| formula | symmetry | method | volume of the conventional unit cell (hexagonal axes, Z = 3) [Å³] |
|---|---|---|---|
| Li2PdAg2 | R-3m | DFT (r2SCAN) | 231.3 |